Computed values

r2SCAN meta-GGA predicts that Pd3PtIn4 (Im-3m, no. 229) has a cell volume of 280.0 Å³ and a number of formula units Z of 2.
DFT (PBEsol) predicts that BeCu2SnSe4 (Fmm2, no. 42) (remark: doubtful: it relaxed to a cell whose proportions differ from the given one's by over 8%) has a cell volume (Z = 4) of 676.3 Å³.
DFT (PBEsol) predicts that CaCdHg6S8 (P-42m, no. 111) has a cell volume (16 atoms) of 407.3 Å³.
DFT (PBE) gives Ni2Zn3Ge (Fd-3m, no. 227) a cell volume of 1293 Å³ and a number of atoms in the cell of 96.
optB86b-vdW predicts that In3AlAs4 (Cm, no. 8) has a cell volume of 438.6 Å³ and a number of formula units Z of 2.
rVV10 predicts that NaBrO3 (P213) has a cell volume (20 atoms) of 298.8 Å³.
r²SCAN+D3(BJ) gives K2AuLiS2 (C2/m, no. 12) a cell volume (Z = 2) of 332.2 Å³.
optPBE-vdW predicts that Hg3Be2Se5 (R3m, no. 160) has a cell volume (hexagonal axes) of 760.0 Å³ and a number of formula units Z of 3.
DFT (PBEsol) gives TiNbVN3 (C2, no. 5) a cell volume of 113.6 Å³, a number of formula units Z of 2 and a volume per atom of 9.464 Å³.
r2SCAN meta-GGA predicts that CdMg5O6 (Cm, no. 8) has a cell volume (24 atoms) of 299.9 Å³ and a volume per atom of 12.50 Å³.
r2SCAN meta-GGA gives SrSnS3 (C2/m, no. 12) a cell volume of 495.0 Å³ and a number of formula units Z of 4.
DFT (PBEsol) predicts that zinc blende SrO has a cell volume of 169.9 Å³, a number of formula units Z of 4 and a volume per atom of 21.24 Å³.